Within DFT-r2SCAN, Sc4Mg3Bi (C2/m) is found to have an energy above the convex hull of 69 meV atom⁻¹, a cohesive energy of 3.14 eV/atom, a DOS at the Fermi level of 0.78 per eV per atom, a bare Sommerfeld coefficient of 14.64 mJ/(mol K²), a calculated density of 4.09 g/cc and a ΔH<sub>f</sub> (incl. SOC) of -0.188 eV/atom.